First-principles data

r²SCAN+rVV10 predicts that Ba$_{4}$SnS$_{5}$ [No. 79] has a unit-cell volume of 626.0 Å³ and a number of formula units Z of 2. HSE06 gives Cd4S3Te [Pm] a cell volume (8 atoms) of 221.8 Å³. LDA gives KNa2BiBr6 [R3] a unit cell volume (hexagonal axes, Z = 3) of 925.3 Å³. r²SCAN predicts that SrWON2 [P21/c] has a unit cell volume (40 atoms) of 516.4 Å³. PBEsol gives antifluorite Li$_{2}$Se a unit cell volume of 210.3 Å³ and a number of atoms in the cell of 12. PBE gives BiSbTe3 [Cc] a volume of the unit cell (Z = 4) of 714.2 Å³. r²SCAN gives Zr$_{2}$HgGe$_{2}$Te$_{2}$ [No. 139] a cell volume V of 355.0 Å³ and a number of atoms in the cell of 14. LDA gives AgCu$_{5}$Cl$_{6}$ [No. 156] a cell volume of 222.6 Å³ and a number of formula units Z of 1.